Computed values

Crystal, Symmetry, Functional, Result
RuNiZr2, P4/mmm, r²SCAN, shear modulus of elasticity 63.7 GPa; modulus of elasticity in tension 169 GPa; Poisson's ratio σ 0.33; density ρ 8.41 g/cc; bulk modulus B 162 GPa; universal elastic anisotropy index 0.12
TiRuP, P-62m, r²SCAN, shear modulus of elasticity 109 GPa; modulus of elasticity in tension 284 GPa; Poisson's ratio σ 0.30; density ρ 7.29 g/cc; bulk modulus B 235 GPa; universal elastic anisotropy index 0.05
InCuSeS, I212121, r2SCAN+rVV10, shear modulus of elasticity 25 GPa; modulus of elasticity in tension 66 GPa
PuKRb2O5, Immm, r²SCAN, shear modulus of elasticity 13.2 GPa; modulus of elasticity in tension 36.1 GPa; Poisson's ratio σ 0.37; density ρ 5.14 g/cc; bulk modulus B 42.8 GPa; universal elastic anisotropy index 8.1
HfZrFe2, P4/mmm, r²SCAN, shear modulus of elasticity 70.2 GPa; modulus of elasticity in tension 180 GPa; Poisson's ratio σ 0.28; density ρ 10 g/cc; bulk modulus B 139 GPa; universal elastic anisotropy index 0.56
beta-K2Te2, -, r2SCAN+rVV10, shear modulus of elasticity 7.3 GPa; modulus of elasticity in tension 18.9 GPa; Poisson's ratio σ 0.29; density ρ 3.41 g/cc; bulk modulus B 14.5 GPa; universal elastic anisotropy index 0.64
In2Y4O, I4/mmm, r²SCAN, shear modulus of elasticity 44.3 GPa; modulus of elasticity in tension 110 GPa; Poisson's ratio σ 0.24; density ρ 5.66 g/cc; bulk modulus B 71.0 GPa; universal elastic anisotropy index 0.30
GaZnCuNb, Pmmm, r²SCAN, shear modulus of elasticity 81.3 GPa; modulus of elasticity in tension 207 GPa; Poisson's ratio σ 0.27; density ρ 8.33 g/cc; bulk modulus B 149 GPa; universal elastic anisotropy index 0.33
ScPtSn, P-62c, r2SCAN+rVV10, shear modulus of elasticity 63 GPa; modulus of elasticity in tension 164 GPa
SnMnSr2O6, P4/mmm, r2SCAN+U, shear modulus of elasticity 110 GPa; modulus of elasticity in tension 273 GPa; Poisson's ratio σ 0.24; density ρ 6.04 g/cc; bulk modulus B 173 GPa; universal elastic anisotropy index 0.02
LaPd8P2, C2/m, r²SCAN, shear modulus of elasticity 48.5 GPa; modulus of elasticity in tension 131 GPa; Poisson's ratio σ 0.35; density ρ 9.77 g/cc; bulk modulus B 150 GPa; universal elastic anisotropy index 0.51
InY4C2S, P-6m2, r²SCAN, shear modulus of elasticity 53.2 GPa; modulus of elasticity in tension 132 GPa; Poisson's ratio σ 0.25; density ρ 5.15 g/cc; bulk modulus B 86.7 GPa; universal elastic anisotropy index 0.23